Simulation summary

* CuRbF5 (P4/mmm): r2SCAN meta-GGA hole mass (in the ab plane) 31 m_e, hole mass (along c) 0.20 m_e
* RbBe2BO3F2 (R32): r2SCAN meta-GGA hole mass (in the ab plane) 2.4 m_e
* MgCN2 (Pnma): r2SCAN meta-GGA hole mass (along b) 0.81 m_e, hole mass (along c) 14 m_e
* Hf4CaN6 (Cmcm): r2SCAN meta-GGA hole mass (along a) 0.59 m_e, hole mass (along b) 3.1 m_e, hole mass (along c) 12 m_e
* UNa5Se5 (C2/m): r²SCAN+rVV10 hole mass (at 8° from c) 4.6 m_e, hole mass (at 8° from the normal to the bc plane) 12 m_e, hole mass (along b) 14 m_e
* ErHPo (P-6m2): r2SCAN meta-GGA hole mass (in the ab plane) 0.19 m_e, hole mass (along c) 1.0 m_e
* Mg2BiH (Pnma): r2SCAN meta-GGA hole mass (along a) 0.15 m_e, hole mass (along c) 0.49 m_e, hole mass (along b) 0.70 m_e
* C18H17NO4 (P21): r²SCAN+rVV10 hole mass (along a) 3.5 m_e, hole mass (along b) 10 m_e